Calculated properties

MgInSb in Pnma, orthorhombic by r2SCAN and r2SCAN+rVV10 → electronic permittivity 27.9, ionic permittivity 29.0, refractive index 5.28, birefringence 1.203, reflectance below the gap 0.465, electronic polarisability 17.9 Å³ per formula unit
Ag4HgSi2S7 in Cc, monoclinic by r²SCAN → electronic permittivity 6.44, ionic permittivity 6.30, refractive index 2.54, birefringence 0.123, reflectance below the gap 0.189, electronic polarisability 47.0 Å³ per formula unit